Calculated properties

crystal; symmetry; functional; result
MgFeSnO4; Imma; r2SCAN+U; "principal component of the electric field gradient at the magnesium site 0.39 ×10²¹ V/m²; EFG asymmetry parameter η at the Mg site 0.49; magnitude of e²qQ/h at the Mg site 1.86 MHz; highest Mg NQR frequency 0.534 MHz; principal component of the electric field gradient at the iron site 18.4 ×10²¹ V/m²; EFG asymmetry parameter η at the Fe site 0.46"
NaTl2GdF6; I4/m; r2SCAN meta-GGA; "principal component of the electric field gradient at the sodium site 0.081 ×10²¹ V/m²; EFG asymmetry parameter η at the Na site 0.00; magnitude of e²qQ/h at the Na site 0.204 MHz; highest Na NQR frequency 0.102 MHz; principal component of the electric field gradient at the thallium site -5.87 ×10²¹ V/m²; EFG asymmetry parameter η at the Tl site 0.00"
ScMg2Ni; Cmcm; r2SCAN meta-GGA; "principal component of the electric field gradient at the scandium site 3.09 ×10²¹ V/m²; EFG asymmetry parameter η at the Sc site 0.33; magnitude of e²qQ/h at the Sc site 16.4 MHz; highest Sc NQR frequency 3.48 MHz; principal component of the electric field gradient at the magnesium site -1.08 ×10²¹ V/m²; EFG asymmetry parameter η at the Mg site 0.01"
LaTl2Sn; P4/mmm; r2SCAN meta-GGA; "principal component of the electric field gradient at the lanthanum site 3.54 ×10²¹ V/m²; EFG asymmetry parameter η at the La site 0.00; magnitude of e²qQ/h at the La site 17.6 MHz; highest La NQR frequency 3.78 MHz; principal component of the electric field gradient at the thallium site 21.0 ×10²¹ V/m²; EFG asymmetry parameter η at the Tl site 0.18"
Li2BaPa2O7; I4/mmm; r2SCAN meta-GGA; "principal component of the electric field gradient at the lithium site 0.24 ×10²¹ V/m²; EFG asymmetry parameter η at the Li site 0.00; magnitude of e²qQ/h at the Li site 0.228 MHz; highest Li NQR frequency 0.114 MHz; principal component of the electric field gradient at the barium site -1.98 ×10²¹ V/m²; EFG asymmetry parameter η at the Ba site 0.00"
Ca4SiI4; C2/m; r2SCAN+rVV10; "principal component of the electric field gradient at the silicon site 0.67 ×10²¹ V/m²; EFG asymmetry parameter η at the Si site 0.62"
NH4Zr2(PO4)3; R3c; r2SCAN meta-GGA; "principal component of the electric field gradient at the nitrogen site -0.63 ×10²¹ V/m²; EFG asymmetry parameter η at the N site 0.00; magnitude of e²qQ/h at the N site 0.311 MHz; highest N NQR frequency 0.234 MHz; principal component of the electric field gradient at the phosphorus site -0.59 ×10²¹ V/m²; EFG asymmetry parameter η at the P site 0.43"
Pb2In3PaTe6; C2/m; r2SCAN+rVV10; "principal component of the electric field gradient at the lead site -4.22 ×10²¹ V/m²; EFG asymmetry parameter η at the Pb site 0.56"
AuSb2Se; Pmmm; r2SCAN meta-GGA; "principal component of the electric field gradient at the selenium site -8.68 ×10²¹ V/m²; EFG asymmetry parameter η at the Se site 0.65"
Rb2AgPSe4; P-1; r2SCAN+rVV10; "principal component of the electric field gradient at the silver site 8.47 ×10²¹ V/m²; EFG asymmetry parameter η at the Ag site 0.48; principal component of the electric field gradient at the phosphorus site -0.88 ×10²¹ V/m²; EFG asymmetry parameter η at the P site 0.66"
RbPt2Se3; R-3m; r2SCAN+rVV10; "principal component of the electric field gradient at the rubidium site -4.06 ×10²¹ V/m²; EFG asymmetry parameter η at the Rb site 0.00; magnitude of e²qQ/h at the Rb site 13.1 MHz; highest Rb NQR frequency 6.55 MHz; principal component of the electric field gradient at the selenium site -11.2 ×10²¹ V/m²; EFG asymmetry parameter η at the Se site 0.38"
K2NiCrSe4; Fddd; r2SCAN+rVV10; "principal component of the electric field gradient at the selenium site -7.90 ×10²¹ V/m²; EFG asymmetry parameter η at the Se site 0.49"
NbPd12In3; P4/mmm; r2SCAN meta-GGA; "principal component of the electric field gradient at the niobium site 0.42 ×10²¹ V/m²; EFG asymmetry parameter η at the Nb site 0.00; magnitude of e²qQ/h at the Nb site 3.23 MHz; highest Nb NQR frequency 0.539 MHz"
LaRhO3; Cmcm; r2SCAN meta-GGA; "principal component of the electric field gradient at the lanthanum site -2.93 ×10²¹ V/m²; EFG asymmetry parameter η at the La site 0.94; magnitude of e²qQ/h at the La site 14.6 MHz; highest La NQR frequency 2.83 MHz; principal component of the electric field gradient at the rhodium site -10.2 ×10²¹ V/m²; EFG asymmetry parameter η at the Rh site 0.60"
PuZnPN; R-3m; r2SCAN meta-GGA; "principal component of the electric field gradient at the zinc site 2.72 ×10²¹ V/m²; EFG asymmetry parameter η at the Zn site 0.00; magnitude of e²qQ/h at the Zn site 8.03 MHz; highest Zn NQR frequency 2.41 MHz; principal component of the electric field gradient at the phosphorus site 0.68 ×10²¹ V/m²; EFG asymmetry parameter η at the P site 0.00"
SrAg2Au10; Fmmm; r2SCAN meta-GGA; "principal component of the electric field gradient at the strontium site 0.36 ×10²¹ V/m²; EFG asymmetry parameter η at the Sr site 0.95; magnitude of e²qQ/h at the Sr site 2.63 MHz; highest Sr NQR frequency 0.404 MHz; principal component of the electric field gradient at the silver site 7.85 ×10²¹ V/m²; EFG asymmetry parameter η at the Ag site 0.71"
Ca8InSn2; C2/m; r2SCAN meta-GGA; "principal component of the electric field gradient at the indium site 5.99 ×10²¹ V/m²; EFG asymmetry parameter η at the In site 0.42; magnitude of e²qQ/h at the In site 112 MHz; highest In NQR frequency 18.4 MHz; principal component of the electric field gradient at the tin site -3.20 ×10²¹ V/m²; EFG asymmetry parameter η at the Sn site 0.97"
SrNi2Sn; Pmma; r2SCAN meta-GGA; "principal component of the electric field gradient at the strontium site -2.15 ×10²¹ V/m²; EFG asymmetry parameter η at the Sr site 0.82; magnitude of e²qQ/h at the Sr site 15.9 MHz; highest Sr NQR frequency 2.50 MHz; principal component of the electric field gradient at the tin site -7.53 ×10²¹ V/m²; EFG asymmetry parameter η at the Sn site 0.25"
C15H10N2S; P-1; r2SCAN+rVV10; "principal component of the electric field gradient at the sulfur site 19.0 ×10²¹ V/m²; EFG asymmetry parameter η at the S site 0.93; magnitude of e²qQ/h at the S site 31.8 MHz; highest S NQR frequency 18.1 MHz"
RbPN2; C2/c; r2SCAN meta-GGA; "principal component of the electric field gradient at the nitrogen site 4.59 ×10²¹ V/m²; EFG asymmetry parameter η at the N site 0.44; magnitude of e²qQ/h at the N site 2.27 MHz; highest N NQR frequency 1.95 MHz"
Sc2AgAu; P4/mmm; r2SCAN meta-GGA; "principal component of the electric field gradient at the scandium site 0.62 ×10²¹ V/m²; EFG asymmetry parameter η at the Sc site 0.95; magnitude of e²qQ/h at the Sc site 3.31 MHz; highest Sc NQR frequency 0.641 MHz; principal component of the electric field gradient at the silver site -2.34 ×10²¹ V/m²; EFG asymmetry parameter η at the Ag site 0.00"
Y2AlS; Cmcm; r2SCAN meta-GGA; "principal component of the electric field gradient at the aluminum site 0.31 ×10²¹ V/m²; EFG asymmetry parameter η at the Al site 0.22; magnitude of e²qQ/h at the Al site 1.11 MHz; highest Al NQR frequency 0.329 MHz; principal component of the electric field gradient at the sulfur site -3.34 ×10²¹ V/m²; EFG asymmetry parameter η at the S site 0.17"
Li3CoGa3O8; R-3m; r2SCAN+U; "principal component of the electric field gradient at the lithium site 0.041 ×10²¹ V/m²; EFG asymmetry parameter η at the Li site 0.20; magnitude of e²qQ/h at the Li site 0.040 MHz; highest Li NQR frequency 0.020 MHz; principal component of the electric field gradient at the cobalt site 14.9 ×10²¹ V/m²; EFG asymmetry parameter η at the Co site 0.00"
Y10RuGa3; P63/mmc; r2SCAN meta-GGA; "principal component of the electric field gradient at the ruthenium site 9.67 ×10²¹ V/m²; EFG asymmetry parameter η at the Ru site 0.00; magnitude of e²qQ/h at the Ru site 108 MHz; highest Ru NQR frequency 32.3 MHz; principal component of the electric field gradient at the gallium site -4.04 ×10²¹ V/m²; EFG asymmetry parameter η at the Ga site 0.80"
Ag2NiPO4; Pmn21; r2SCAN+U; "principal component of the electric field gradient at the phosphorus site -0.64 ×10²¹ V/m²; EFG asymmetry parameter η at the P site 0.77"
Ta4SeS; P4mm; r2SCAN+rVV10; "principal component of the electric field gradient at the selenium site 8.52 ×10²¹ V/m²; EFG asymmetry parameter η at the Se site 0.00; principal component of the electric field gradient at the sulfur site 0.80 ×10²¹ V/m²; EFG asymmetry parameter η at the S site 0.00; magnitude of e²qQ/h at the S site 1.34 MHz; highest S NQR frequency 0.669 MHz"
Li4AgCrCl8; Cmmm; r2SCAN+U; "principal component of the electric field gradient at the lithium site 0.016 ×10²¹ V/m²; EFG asymmetry parameter η at the Li site 0.51; magnitude of e²qQ/h at the Li site 0.016 MHz; highest Li NQR frequency 0.008 MHz; principal component of the electric field gradient at the silver site 3.25 ×10²¹ V/m²; EFG asymmetry parameter η at the Ag site 0.12"
Cr2TiO5; C2/c; r2SCAN+U; "principal component of the electric field gradient at the chromium site 1.23 ×10²¹ V/m²; EFG asymmetry parameter η at the Cr site 0.87; magnitude of e²qQ/h at the Cr site 4.45 MHz; highest Cr NQR frequency 2.49 MHz; principal component of the electric field gradient at the titanium site -6.44 ×10²¹ V/m²; EFG asymmetry parameter η at the Ti site 0.42"
LaRu2B2; Fddd; r2SCAN meta-GGA; "principal component of the electric field gradient at the lanthanum site 2.89 ×10²¹ V/m²; EFG asymmetry parameter η at the La site 0.54; magnitude of e²qQ/h at the La site 14.4 MHz; highest La NQR frequency 2.99 MHz; principal component of the electric field gradient at the ruthenium site 13.4 ×10²¹ V/m²; EFG asymmetry parameter η at the Ru site 0.51"
NbFeGe; P-62m; r2SCAN meta-GGA; "principal component of the electric field gradient at the niobium site 2.82 ×10²¹ V/m²; EFG asymmetry parameter η at the Nb site 0.48; magnitude of e²qQ/h at the Nb site 21.8 MHz; highest Nb NQR frequency 3.56 MHz; principal component of the electric field gradient at the iron site -1.01 ×10²¹ V/m²; EFG asymmetry parameter η at the Fe site 0.47"
La2Ag6Zn3; P-62m; r2SCAN meta-GGA; "principal component of the electric field gradient at the lanthanum site 3.17 ×10²¹ V/m²; EFG asymmetry parameter η at the La site 0.00; magnitude of e²qQ/h at the La site 15.8 MHz; highest La NQR frequency 3.38 MHz; principal component of the electric field gradient at the zinc site 3.91 ×10²¹ V/m²; EFG asymmetry parameter η at the Zn site 0.34"
Tl9ScTe6; I4/m; r2SCAN+rVV10; "principal component of the electric field gradient at the scandium site -1.90 ×10²¹ V/m²; EFG asymmetry parameter η at the Sc site 0.00; magnitude of e²qQ/h at the Sc site 10.1 MHz; highest Sc NQR frequency 2.17 MHz"